Calculated properties

With PET-MAD-S 1.6 (machine-learned potential), we obtain for antiperovskite BiMg3N a softest optical mode frequency at q = 0 (negative if unstable) of 141.9 cm⁻¹, an average κL at room temperature of 5.995 W/m·K and an isotopically pure lattice thermal conductivity κ_pure at room temperature, averaged over x, y and z of 6.104 W/m·K. Calculations on Al4ScTi2 in I4/mmm with HSE yield a softest optical mode frequency at q = 0 (negative if unstable) of 120.5 cm⁻¹. Calculations on chalcopyrite AgAlSe2 in I-42d (+1% uniaxial strain along [001]) with HSE yield a softest optical mode frequency at q = 0 (negative if unstable) of 33.94 cm⁻¹. Calculations on Al4PtRh3 in Pmmm (under an applied pressure of 1.5 GPa) with GGA-PBEsol yield a softest optical mode frequency at q = 0 (negative if unstable) of 97.67 cm⁻¹. Calculations on LaAlSeS in Pm with GGA-PBEsol yield a softest optical mode frequency at q = 0 (negative if unstable) of 114.2 cm⁻¹. Calculations on HfInPd2 in P4/mmm with MACE-MPA-0 (machine-learned potential) yield a softest optical mode frequency at q = 0 (negative if unstable) of 71.95 cm⁻¹. With r²SCAN, we obtain for Ga3N4Y in I-42m (at the lattice parameters of InGa3N4) a softest optical mode frequency at q = 0 (negative if unstable) of 171.5 cm⁻¹, an average electronic part of the relative permittivity of 5.930, a directionally averaged long-wavelength refractive index of 2.435 and a birefringence (ne − no) of 0.011. Calculations on infinite-layer SrCuO2 in P4/mmm (+0.8% biaxial strain in the (001) plane) with PET-OMAD-S (machine-learned potential) yield a softest optical mode frequency at q = 0 (negative if unstable) of 143.0 cm⁻¹. With vdW-DF3-opt2, we obtain for rhombohedral As (uniaxially strained by +1% along [1-100]) a softest optical mode frequency at q = 0 (negative if unstable) of 166.8 cm⁻¹. With GGA-PBEsol, we obtain for Li2TiN2 in P-3m1 (+1.2% uniaxial strain along [1-100]) a softest optical mode frequency at q = 0 (negative if unstable) of 111.1 cm⁻¹, an average electronic part of the relative permittivity of 10.29 and a directionally averaged long-wavelength refractive index of 3.208. Calculations on MoPdV2 in P4/mmm with HSE yield a softest optical mode frequency at q = 0 (negative if unstable) of 135.2 cm⁻¹. With SevenNet-0 (machine-learned potential), we obtain for CaGePt in Imm2 (under an applied pressure of 4.5 GPa) a softest optical mode frequency at q = 0 (negative if unstable) of 62.71 cm⁻¹. With rVV10, we obtain for ordered TaSe0.75S1.25 in P3m1 (at the lattice parameters of Pd4Se3S5) (remark: doubtful: a control may not isolate what it is meant to, or may not be quite as described) a softest optical mode frequency at q = 0 (negative if unstable) of -51.85 cm⁻¹. Calculations on rhombohedral KNbO3 in R3m (+2% biaxial strain in the (0001) plane) with r²SCAN yield a softest optical mode frequency at q = 0 (negative if unstable) of 166.2 cm⁻¹, an average electronic part of the relative permittivity of 4.695, a directionally averaged long-wavelength refractive index of 2.167 and a birefringence (ne − no) of -0.143. Experimentally, unstrained KNbO3 (Amm2) has an electronic permittivity of 4.69 and a refractive index of 2.2 (single crystal, at 633 nm). Experimentally, unstrained KNbO3 (orthorhombic, Amm2) has a size of the birefringence of 0.1789 (single crystal, at 532 nm). With r²SCAN, we obtain for In3Pd3Pt3Sc2Zr in Imm2 ((100) biaxial strain, ε∥ = +2%, ε⊥ = 0) a softest optical mode frequency at q = 0 (negative if unstable) of 28.36 cm⁻¹. With GGA-PBEsol, we obtain for Mg3V2O8 in Cmce (+1.5% biaxial strain in the (100) plane) a softest optical mode frequency at q = 0 (negative if unstable) of 137.8 cm⁻¹, an average electronic part of the relative permittivity of 3.779 and a directionally averaged long-wavelength refractive index of 1.944. Calculations on O4SnSr2 in Cmce (under an applied pressure of 5 GPa) with HSE yield a softest optical mode frequency at q = 0 (negative if unstable) of 31.88 cm⁻¹. Calculations on AlAsPSb in P-4m2 with PET-MAD-S 1.6 (machine-learned potential) yield a softest optical mode frequency at q = 0 (negative if unstable) of -91.91 cm⁻¹. With GGA-PBEsol, we obtain for AuBi3Ni in P21/m (applied [010]–[001] shear of +4.5%) a softest optical mode frequency at q = 0 (negative if unstable) of 29.95 cm⁻¹. Calculations on ordered GaP0.6Sb0.4 in R3m (uniaxially strained by +0.8% along [11-20]) with r²SCAN yield a softest optical mode frequency at q = 0 (negative if unstable) of 39.01 cm⁻¹. Calculations on ZrSn2S4Se2 in P3m1 (+3% uniaxial strain along [11-20], other dimensions held) with rVV10 yield a softest optical mode frequency at q = 0 (negative if unstable) of 19.57 cm⁻¹. With GGA-PBEsol, we obtain for F6InTa in R-3m a softest optical mode frequency at q = 0 (negative if unstable) of -28.25 cm⁻¹, an average electronic part of the relative permittivity of 2.688, a directionally averaged long-wavelength refractive index of 1.639 and a birefringence (ne − no) of 0.028. With GGA-PBEsol, we obtain for CGeSiSn in R3m a softest optical mode frequency at q = 0 (negative if unstable) of 86.69 cm⁻¹. Calculations on BMg3N3 in P4/mmm (applied [110]–[001] shear of +1.2%) with r²SCAN yield a softest optical mode frequency at q = 0 (negative if unstable) of 153.9 cm⁻¹, an average κL at room temperature of 16.66 W/m·K, a lattice thermal conductivity perpendicular to the c axis at room temperature of 18.51 W/m·K, a c-axis lattice thermal conductivity at room temperature of 12.95 W/m·K and an isotopically pure lattice thermal conductivity κ_pure at room temperature, averaged over x, y and z of 17.17 W/m·K.